Simulation summary

crystal  symmetry  method  colour CIELAB (L*)  colour CIELAB (a*)  colour CIELAB (b*)  colour CIELAB (C*)
YCu3Zn2  P6/mmm  DFT (r2SCAN)  84  2  18  18
Mg8Pd2Ga  Cm  DFT (r2SCAN)  90  -1  1  2
ZrTa2Sn  Cmcm  DFT (r2SCAN)  77  0.00  4  4
LaYRu2Si4  Pm  DFT (r2SCAN)  72  -1  1  1
Ba2Ag3InSb4  P-4m2  r2SCAN+rVV10  72  -1  -5  5
EuNi5In  R-3m  DFT (r2SCAN)  82  0.00  5  5
CoIr2Ga3  P4/mmm  DFT (r2SCAN)  75  2  6  7
SrCa2Ag2Al7  R-3m  DFT (r2SCAN)  82  -1  2  2
Pd5Al  P-62m  DFT (r2SCAN)  82  0.00  3  3
La6Ga2ON  Fm-3m  r2SCAN+rVV10  81  5  1  5
MgIr4Ge6  I-42m  DFT (r2SCAN)  69  0.00  -5  5
Li2PdH2  I4/mmm  DFT (r2SCAN)  80  -2  12  12
lanthanum nickel carbide (LaNiC2)  Cc  DFT (r2SCAN)  71  -1  2  2
ordered PdGe0.5Si0.5  Pmn2_1  DFT (r2SCAN)  77  0.00  -1  1
CaHfCu2  P4/mmm  DFT (r2SCAN)  76  -7  16  17
ZrTi5Ru6  Immm  DFT (r2SCAN)  81  1  -2  2
CaMg2Zn3  P6_3/mmc  DFT (r2SCAN)  90  0.00  0.00  0.00
KCd4As3  R-3m  r2SCAN+rVV10  64  6  -8  10
YIn2Sn  P4/mmm  DFT (r2SCAN)  87  -1  0.00  1
CoCuGe  P4/nmm  DFT (r2SCAN)  79  1  3  4
Zr2NiPt  Amm2  DFT (r2SCAN)  77  0.00  1  1
Mg3IrAl3Si2  P-62m  DFT (r2SCAN)  78  -4  6  7
W3B2  Immm  DFT (r2SCAN)  80  1  5  6
Co6IrPt  P-6m2  DFT (r2SCAN)  86  -1  -1  1
Zn5Bi  P6/mmm  DFT (r2SCAN)  93  -2  0.00  2
Zr6TiSb2  P-62m  DFT (r2SCAN)  78  5  7  9
CuAsSe2  Cm  r2SCAN+rVV10  67  2  -3  3
YRuGe  I4/mmm  DFT (r2SCAN)  78  -4  -4  5
TiNi15Sn4  P4/mmm  DFT (r2SCAN)  83  1  9  9
TaCo2Rh  P4/mmm  DFT (r2SCAN)  83  1  -2  2
Sc5CoPd4  P4/mmm  DFT (r2SCAN)  69  9  7  12
Fe6NiIr  Cmmm  DFT (r2SCAN)  79  0.00  3  3